DFT results

SnPbS₂ (space group R3m, no. 160) / rev-vdW-DF2 / volume of the unit cell (hexagonal axes): 379.3 Å³ / number of atoms in the cell: 12 / volume per atom: 31.60 Å³
Ti3Mn (space group Immm) / HSE06 / volume of the unit cell (Z = 2): 120.6 Å³ / volume per atom: 15.08 Å³
TlAsS2 (space group P21/c) / r2SCAN+rVV10 / volume of the unit cell: 824.0 Å³ / number of atoms in the cell: 32
Mg(HSO₄)₂·2H₂O (space group P1̄, no. 2) / r2SCAN+D3 / volume of the unit cell (Z = 1): 185.1 Å³
VMnI₄ (space group Imma, no. 74) / r2SCAN+rVV10 / volume of the unit cell (24 atoms): 779.0 Å³
tetragonal LaOF / GGA-PBE / volume of the unit cell: 99.47 Å³ / number of formula units Z: 2
alpha-GeTe / r²SCAN / volume of the unit cell (hexagonal axes, Z = 3): 167.2 Å³
BaSiO₃ (space group P2₁2₁2₁, no. 19) / GGA-PBE / volume of the unit cell (20 atoms): 331.2 Å³ / volume per atom: 16.56 Å³
Al₂Ca₄Si₂O₁₁ (space group C2, no. 5) / r²SCAN / volume of the unit cell (Z = 2): 409.6 Å³
Ni₂ErSi₂ (space group I4/mmm, no. 139) / GGA-PBEsol / volume of the unit cell: 144.8 Å³ / number of formula units Z: 2 / volume per atom: 14.48 Å³
LaTe₃ (space group Cmcm, no. 63) / r²SCAN / volume of the unit cell: 533.8 Å³ / number of formula units Z: 4 / volume per atom: 33.36 Å³
ordered Mg₀.₈Hg₀.₂Te (space group Imm2, no. 44) / GGA-PBE (remark: doubtful) / volume of the unit cell: 698.3 Å³ / number of atoms in the cell: 20 / volume per atom: 34.92 Å³
Zr₂N (space group I4₁/amd, no. 141) / GGA-PBEsol / volume of the unit cell (Z = 4): 192.1 Å³
AcCu2Al3 (space group P6/mmm) / r²SCAN / volume of the unit cell: 111.2 Å³ / number of formula units Z: 1
MoW₂Ta₃ (space group Cmmm, no. 65) / HISS / volume of the unit cell (12 atoms): 200.0 Å³ / volume per atom: 16.67 Å³
NbHfO₄ (space group Pc, no. 7) / SevenNet-0 (machine-learned potential) / volume of the unit cell: 133.9 Å³ / number of atoms in the cell: 12
TaYO₄ (space group P2₁/c, no. 14) / GGA-PBE / volume of the unit cell (Z = 2): 160.3 Å³
Ni4IrCu2 (space group C2/m) / GGA-PBEsol / volume of the unit cell: 157.0 Å³ / number of atoms in the cell: 14 / volume per atom: 11.22 Å³
LiNi7 (space group Fm-3m) / GGA-PBE / volume of the unit cell: 346.6 Å³ / number of formula units Z: 4 / volume per atom: 10.83 Å³
SbNS₂F₆ (space group C2/m, no. 12) / LDA / volume of the unit cell (Z = 2): 287.9 Å³
Cu₅Ru₆Co (space group Immm, no. 71) / r²SCAN / volume of the unit cell: 301.3 Å³ / number of atoms in the cell: 24 / volume per atom: 12.56 Å³
Zr13Nb6C18O2 (space group R-3m) / r²SCAN / volume of the unit cell (hexagonal axes): 1448 Å³ / number of atoms in the cell: 117
Pb₃S₂Se (space group P3̄m1, no. 164) / LDA / volume of the unit cell (6 atoms): 154.3 Å³
Pb3Zn3WO6(PO4)2 (space group P321) / r2SCAN+rVV10 / volume of the unit cell: 311.2 Å³ / number of formula units Z: 1
TaSn₂Tl₂O₅ (space group P2₁/c, no. 14) / r²SCAN / volume of the unit cell (80 atoms): 1403 Å³ / volume per atom: 17.54 Å³
SnLi₂MgS₄ (space group I4̄2m, no. 121) / GGA-PBEsol / volume of the unit cell: 347.6 Å³ / number of formula units Z: 2 / volume per atom: 21.72 Å³
VCsOCl₄ (space group C2, no. 5) / r²SCAN / volume of the unit cell: 392.1 Å³ / number of formula units Z: 2
Mg₂SeTe (space group I4̄2d, no. 122) / HSE06 / volume of the unit cell: 477.4 Å³ / number of formula units Z: 4
Sc2TaFe2 (space group Cmmm) / HSE06 / volume of the unit cell: 173.2 Å³ / number of atoms in the cell: 10
BiSr₄O₇ (space group P2₁, no. 4) / r²SCAN / volume of the unit cell (Z = 2): 387.8 Å³
Ga3Al2BN6 (space group P3m1) / PET-OMat-S (machine-learned potential) / volume of the unit cell: 125.2 Å³ / number of formula units Z: 1
InCuAg₂ (space group P4/mmm, no. 123) / r²SCAN / volume of the unit cell (Z = 1): 67.73 Å³